Ti11CrAl6N6 (#157) / DFT (r2SCAN) / bulk modulus: 162 GPa
rock-salt mercuric telluride / DFT-PBEsol / bulk modulus: 60 GPa [experiment: HgTe (zincblende, F-43m): bulk modulus = 42.3 GPa]
CsPt2Se3 (#166) / DFT (r2SCAN) / bulk modulus: 28 GPa
HfCo6Si4 (#187) / DFT (r2SCAN) / bulk modulus: 217 GPa
Sr2Rh (Fm-3m) / DFT (r2SCAN) / bulk modulus: 34 GPa
Nb4Cu3 (P6/mmm) / hybrid DFT (HSE06) / bulk modulus: 175 GPa
Ba3Ta2MoO9 (#164) / r2SCAN+U / bulk modulus: 176 GPa
Pb4MgSeS4 (#156) / r2SCAN+rVV10 / bulk modulus: 49 GPa
Nb4Ge2BC (P312) / MACE-MPA-0 (machine-learned potential) / bulk modulus: 188 GPa
Be2Ge2As3P (#5) / DFT (r2SCAN) / bulk modulus: 80 GPa
MgAl2GeN4 (#31) / r2SCAN+rVV10 / bulk modulus: 189 GPa
Ga2Si2O7 (#227) / DFT-PBEsol / bulk modulus: 259 GPa
La4Zn2N (#12) / DFT (r2SCAN) / bulk modulus: 47 GPa
Cs2GeTe4 (#62) / r2SCAN+rVV10 / bulk modulus: 17 GPa
FeCoB2 (#11) / DFT (r2SCAN) / bulk modulus: 271 GPa
Co3Ge2 (R-3m) / DFT (r2SCAN) / bulk modulus: 153 GPa